DFT results

According to r2SCAN+rVV10, rhombohedral perovskite LaCuO3(01-12) on tetragonal BaTiO3(110) (remark: this method failed a lab check: work of separation) has a W_sep of 1.81 J/m2. According to r2SCAN+rVV10, orthorhombic Au1 Rb1 S2 Zn1 (Cmme) has a conduction-band density-of-states effective mass of 0.49 m₀, a conduction band effective density of states Nc at 300 K of 8.7e+18 per cm³, an energy distance from the lowest conduction band to the next of 0.16 eV, an effective mass of holes of 0.46 m₀, an effective hole mass for density of states calculations of 1.4 m₀ and an effective density of states in the valence band at 300 K of 4e+19 per cm³. According to r2SCAN with spin–orbit coupling, trigonal Ge3 Se1 Te2 (P3m1) (remark: The undoped crystal's own electrons and holes change the coefficient by 10 μV/K or more up to 10¹⁸ per cm³ at 600 K and up to 10¹⁹ at 900 K, and the second set's often at heavier doping and lower temperature too. Those values, of which some even have their sign reversed, hang on the gap, and on giving electrons and holes the same relaxation time. r2SCAN usually makes a gap too narrow. HSE06 gives these bands a gap of 0.57 eV) has an undoped conductivity σ divided by scattering time τ at 600 K of 0.15 ×10¹⁸ per Ω m s and an undoped conductivity σ divided by scattering time τ at 900 K of 1.2 ×10¹⁸ per Ω m s. According to rev-vdW-DF2, PdTe2 (P-3m1) has a min. optical phonon freq. at Γ (imag. as negative) of 75.01 cm⁻¹. According to r2SCAN+U, monoclinic Ce2 O11 Te4 (C2/c) has a total magnetic moment per atom of 0.12 μB/atom. At the r2SCAN+rVV10 level, trigonal Hf2 Pt1 S1 Se5 (P3m1) (at 4 GPa) shows a lattice constant a of 3.655 angstrom, a unit-cell edge length c of 16.68 angstrom, a crystallographic density Dx of 8.420 g/cc, an average nearest-neighbor distance ⟨dNN⟩ of 2.570 angstrom and an average of the 6 shortest interatomic distances from the Hf site of 2.638 angstrom. According to HSEsol+SOC, tetragonal Au1 Cd1 Ni2 (P4/mmm) (-1% uniaxial strain along [100]) has a DOS near EF (about ±0.2 eV) of 0.363 states/eV per atom and an average electron speed at the Fermi level of 6.079 10⁵ m/s. According to HISS, rhombohedral Se1 Sn3 Te2 (R32) has a volume of 30.2 Å³ per atom. According to r2SCAN meta-GGA, cubic perovskite potassium magnesium hydride (remark: without LO-TO splitting) has an ω_max(Γ) of 1207 cm⁻¹. At the r2SCAN meta-GGA level, cubic Ba2 La1 Nb1 O6 (Pn-3) shows a dNN(Nb–O) of 2.00 angstrom, a dNN(La–O) of 2.38 angstrom and a dNN(Ba–O) of 2.76 angstrom. According to r2SCAN+U, SrNi2(AsO4)2·2H2O (C2/m) has a m*h,b of 3.0 m₀, a mh* along [101] of 5.7 m₀ and a hole mass along an axis tilted 12° from [10−1] of 7.5 m₀. At the r2SCAN+rVV10 level, rhombohedral Bi1 Sb3 Te3 (R3m) shows a shear modulus of 22 GPa and a Young's modulus of 54 GPa.